According to LDA, the Ni-Ga compound NiGa (R-3m) has a density of states within about 0.4 eV of the Fermi level of 0.452 states/eV per atom.
At the PBE+D3(BJ) level, a neutral Se interstitial in Pt$_{4}$SSe$_{3}$Te$_{4}$ (P3m1) (periodic cell with 36 atoms) shows a density of states within about 0.4 eV of the Fermi level of 0.359 states/eV per atom.
According to rev-vdW-DF2, MnSTe (P2/m) has a density of states within about 0.4 eV of the Fermi level of 0.540 states/eV per atom, a spin polarisation near the Fermi level of -24.17 % and a largest spin moment on one atom of 2.794 μB.
According to PBEsol, rock-salt lutetium monosulfide (Fm-3m) has a density of states within about 0.4 eV of the Fermi level of 0.377 states/eV per atom.